At the r2SCAN+rVV10 with HSE06 band edges level, N replacing As in Ba3As14 [P21/c] (site 4e, (x, y, z) = (0.39, 0.56, 0.82), μ limit with the lowest defect E_form) (remark: further charges may be stable) shows a formation energy with Fermi level in mid gap of 1.79 eV.
According to r2SCAN with HSE06 band edges, Mg replacing Cu in Cu4Na2S3 [C2/m] (Wyckoff 4i, x = 0.48, y = 0, z = 0.62, growth conditions giving the defect its lowest formation energy) (remark: further charges may be stable) has a formation energy with Fermi level in mid gap of 1.40 eV.
According to r2SCAN with HSE06 band edges, antisite N on the In sublattice in AlIn3N4 [Cm] (2a site at x = 0, y = 0, z = 0, in equilibrium with the competing phases the host would decompose into) (remark: further charges may be stable) has a formation energy with Fermi level in mid gap of 4.81 eV.
At the r2SCAN+rVV10 with HSE06 band edges level, Ba replacing Au in Bi4Au3La3 [I-43d] (growth conditions most conducive to defect formation) shows a formation energy with Fermi level in mid gap of 4.79 eV.
At the r2SCAN with HSE06 band edges level, F replacing S in Cu10Te4S13 [Cm] (4b position, fractional coordinates 0.37, 0.37, 0.52, optimal growth conditions for forming the defect) (remark: further charges may be stable) shows a formation energy with Fermi level in mid gap of 1.13 eV.
At the r2SCAN with HSE06 band edges level, antisite Se on the Cd sublattice in Zn7CdSe8 [F-43m] (growth conditions most conducive to defect formation) (remark: further charges may be stable) shows a formation energy with Fermi level in mid gap of 1.60 eV.
According to r2SCAN with HSE06 band edges, C replacing O in orthorhombic Mo3Sc2O12 (Wyckoff position 8d at (0.17, 0.36, 0.2), chemical potential limit that minimizes the defect formation energy) (remark: further charges may be stable) has a formation energy with Fermi level in mid gap of 4.08 eV.
According to r2SCAN+rVV10 with HSE06 band edges, F replacing Te in Sb2TeSe2 [R3m] (growth conditions most conducive to defect formation) has a formation energy with Fermi level in mid gap of 1.21 eV.
According to r2SCAN with HSE06 band edges, Li replacing Sr in monoclinic Sr2SiO4 (site 4e, (x, y, z) = (0.31, 0.16, 0.08), μ limit with the lowest defect E_form) (remark: further charges may be stable) has a formation energy with Fermi level in mid gap of -0.29 eV.
According to r2SCAN with HSE06 band edges, a vacant Al site in Al7InN8 [Cm] (2a site at x = 0.09, y = 0, z = 0.67, in equilibrium with the competing phases the host would decompose into) has a formation energy with Fermi level in mid gap of 5.66 eV.
At the r2SCAN with HSE06 band edges level, the Ti interstitial in 4H-SiC (growth conditions most conducive to defect formation) shows a formation energy with Fermi level in mid gap of 7.36 eV.
At the r2SCAN with HSE06 band edges level, interstitial O in CaSe2O5 [Pbca] (growth conditions most conducive to defect formation) shows a formation energy with Fermi level in mid gap of 1.49 eV.